Calculated properties

When CaFe4Sb12 (space group Im-3) is calculated with optB88-vdW, the volume of the conventional unit cell is 782.3 Å³ and the number of formula units Z is 2.
When AuRb₂F₄ (space group P2₁/c, No. 14) is calculated with DFT-PBE, the cell volume V is 321.0 Å³ and the number of formula units Z is 2.
When Pd₇Fe (space group I4/mmm, No. 139) is calculated with DFT (r2SCAN), the unit-cell volume is 234.6 Å³ and the number of formula units Z is 2.
We ran DFT-PBEsol on CuS (space group P63mc) and found that its cell volume (Z = 4) is 133.8 Å³.